r2SCAN meta-GGA predicts that Fe₈In₂Si (iron indium silicide) [C2/m] has a modulus of rigidity of 50 GPa and a modulus of elasticity in tension of 134 GPa.
r2SCAN meta-GGA gives KLi₃PbO₄ (potassium lithium lead oxide) [P1̄] a modulus of rigidity of 36.5 GPa, a modulus of elasticity in tension of 92.9 GPa, a Poisson ratio of 0.27, a calculated density of 4.97 g/cc, a bulk modulus B of 66.0 GPa and a universal elastic anisotropy index of 0.34.
r2SCAN+rVV10 predicts that NbAsF₁₀ [P1̄] has a modulus of rigidity of 7.1 GPa, a modulus of elasticity in tension of 18.4 GPa, a Poisson ratio of 0.29, a calculated density of 3.59 g/cc, a bulk modulus B of 14.0 GPa and a universal elastic anisotropy index of 1.2.
r2SCAN meta-GGA gives Ac₂SnO (actinium tin oxide) [Cmcm] a modulus of rigidity of 30 GPa and a modulus of elasticity in tension of 77 GPa.
r2SCAN meta-GGA predicts that the Rh-Au-In compound Rh₅AuIn₄ [P4/mmm] has a modulus of rigidity of 65.9 GPa, a modulus of elasticity in tension of 176 GPa, a Poisson ratio of 0.33, a calculated density of 11.9 g/cc, a bulk modulus B of 175 GPa and a universal elastic anisotropy index of 0.92.
r2SCAN meta-GGA predicts that the Yb-Rh-In compound YbRhIn₂ [Cmcm] has a modulus of rigidity of 30.0 GPa, a modulus of elasticity in tension of 80.2 GPa, a Poisson ratio of 0.34, a calculated density of 9.67 g/cc, a bulk modulus B of 82.3 GPa and a universal elastic anisotropy index of 2.0.
r2SCAN meta-GGA predicts that the V-Pd-Au compound V₂Pd₆Au [C2/m] has a modulus of rigidity of 68.4 GPa, a modulus of elasticity in tension of 181 GPa, a Poisson ratio of 0.33, a calculated density of 11.6 g/cc, a bulk modulus B of 173 GPa and a universal elastic anisotropy index of 1.1.
r2SCAN meta-GGA predicts that the Ag-Au compound Ag₇Au₃ [C2/m] has a modulus of rigidity of 30.8 GPa, a modulus of elasticity in tension of 85.0 GPa, a Poisson ratio of 0.38, a calculated density of 12.9 g/cc, a bulk modulus B of 118 GPa and a universal elastic anisotropy index of 1.1.